Simulation summary

Task: estimate the DFT-r2SCAN result for Mo₃Ir (Pm-3n, No. 223).
Answer: unit-cell volume (8 atoms) 122.6 Å³

Q: What does MACE-MPA-0 (machine-learned potential) give for In₄GaScN₆ (Pmm2, No. 25)?
A: The unit cell volume is 181.4 Å³ and the number of atoms in the cell is 12.

Task: estimate the DFT-r2SCAN result for TiMo₂Al (F-43m, No. 216).
Answer: cell volume (16 atoms) 248.0 Å³ and volume per atom 15.50 Å³

Task: estimate the DFT-PBEsol result for MgCd₂ZnO₄ (R3m, No. 160).
Answer: volume of the unit cell (hexagonal axes) 332.8 Å³ and number of formula units Z 3

Task: estimate the rev-vdW-DF2 result for Pb₂CaI₆ (P3m1, No. 156).
Answer: unit cell volume 378.0 Å³ and number of formula units Z 1

Task: estimate the DFT-r2SCAN result for FeZnGa₂ (P4₂/mnm, No. 136).
Answer: unit cell volume 250.9 Å³ and number of atoms in the cell 16

Task: estimate the MACE-MPA-0 (machine-learned potential) result for HfSn₃O₈ (C2, No. 5).
Answer: unit cell volume (Z = 2) 604.9 Å³ and volume per atom 25.20 Å³

Q: What does DFT-HSE06 give for ordered CsIn₀.₅Al₀.₅F₃ (Fm-3m, No. 225)?
A: The volume of the unit cell (40 atoms) is 753.2 Å³.

Q: What does MACE-MPA-0 (machine-learned potential) give for IrGa2 (Immm)?
A: The conventional cell volume is 88.91 Å³ and the number of formula units Z is 2.

Q: What does DFT-PBEsol give for Ti₂Co (I4/mcm, No. 140)?
A: The unit cell volume (Z = 4) is 172.1 Å³.

Task: estimate the rMS-RPBEl result for B₅AlN₄P₂ (R3, No. 146).
Answer: cell volume (hexagonal axes) 326.6 Å³ and number of formula units Z 3

Task: estimate the DFT-r2SCAN result for CaHfO3 (Imma).
Answer: unit cell volume (20 atoms) 257.4 Å³ and volume per atom 12.87 Å³

Q: What does DFT-HSE06 give for Sr₂C₃ (Pnnm, No. 58)?
A: The cell volume (10 atoms) is 202.5 Å³.

Q: What does r2SCAN+rVV10 give for NaGaTe₂ (R-3m, No. 166)?
A: The cell volume (hexagonal axes, Z = 3) is 325.4 Å³.

Task: estimate the r2SCAN+SOC result for TaTiSi (Fmmm, No. 69).
Answer: cell volume V (24 atoms) 377.1 Å³

Q: What does r2SCAN+U give for Sr₃NiScO₆ (C2/c, No. 15)?
A: The volume of the conventional unit cell is 583.4 Å³ and the number of atoms in the cell is 44.

Task: estimate the HSEsol result for stannite Cu2CdSnSe4 (I-42m).
Answer: unit cell volume (Z = 2) 382.5 Å³

Q: What does r2SCAN+U give for Ba3Fe2O6 (I4/mmm)?
A: The unit cell volume is 344.3 Å³ and the number of formula units Z is 2.

Q: What does rev-vdW-DF2 give for NaBiMg₂ZnTe₅ (R3m, No. 160)?
A: The unit cell volume (hexagonal axes, Z = 3) is 983.4 Å³.

Q: What does MACE-MPA-0 (machine-learned potential) give for CdCrTe2 (R3m)?
A: The cell volume V (hexagonal axes) is 413.6 Å³ and the number of atoms in the cell is 12.

Q: What does MACE-MPA-0+D3(BJ) (machine-learned potential) give for LiLa2AuO2Se2 (P-4m2)?
A: The cell volume V is 148.3 Å³ and the number of atoms in the cell is 8.

Q: What does rVV10 give for Mo₄Se₃Te₅ (Pm, No. 6)?
A: The cell volume is 297.5 Å³ and the number of formula units Z is 1.

Task: estimate the DFT-r2SCAN result for Th₄Os₃ (I-43d, No. 220).
Answer: unit cell volume 692.7 Å³ and number of atoms in the cell 28

Q: What does DFT-r2SCAN give for HfAsS (P4/nmm, No. 129)?
A: The unit cell volume (Z = 2) is 107.8 Å³.

Task: estimate the r2SCAN+rVV10 result for rhombohedral aluminum carbide.
Answer: cell volume (hexagonal axes) 240.0 Å³ and number of atoms in the cell 21

Q: What does r2SCAN+D3(BJ) give for Ti₂VMoC₄ (C2/m, No. 12)?
A: The volume of the conventional unit cell (16 atoms) is 155.5 Å³ and the volume per atom is 9.717 Å³.

Task: estimate the DFT-r2SCAN result for TaPt (P4/mmm, No. 123).
Answer: volume of the conventional unit cell (Z = 1) 32.44 Å³

Task: estimate the PBE+D3 result for hcp lithium.
Answer: cell volume (2 atoms) 37.76 Å³

Q: What does DFT-r2SCAN give for TbPd₂Ga (Pnma, No. 62)?
A: The cell volume is 291.4 Å³ and the number of formula units Z is 4.

Task: estimate the r2SCAN+D4 result for Cu2CdSiS4 (Pmn21).
Answer: unit-cell volume (16 atoms) 302.1 Å³

Task: estimate the DFT-PBE result for HfSiN₂O (Cm, No. 8).
Answer: volume of the conventional unit cell (Z = 4) 290.9 Å³

Q: What does optB86b-vdW give for SbTe₅ (P2/m, No. 10)?
A: The cell volume V (Z = 1) is 191.0 Å³.